Computed values

HfLa2Te5 (No. 62) by DFT-HSE06 => calculated VBM–CBM gap 0.9 eV
C15 CeOs2 by DFT-r2SCAN => Im ε_inter at ħω = 0.5 eV 132, Im ε_inter at ħω = 0.75 eV 99, Im ε_inter at ħω = 1 eV 97, Im ε_inter at ħω = 1.25 eV 54, Im ε_inter at ħω = 1.5 eV 46, Im ε_inter at ħω = 2 eV 24
Ba4OSb2 (No. 107) by r²SCAN+rVV10 => number of electrons in occupied 2p states per O atom 5.3, VBM-referenced center of mass of the occupied O 2p partial DOS -2.84 eV
ClH2MgRb (No. 123) by DFT-r2SCAN => highest Γ-point phonon frequency of the simulation cell 981.3 1/cm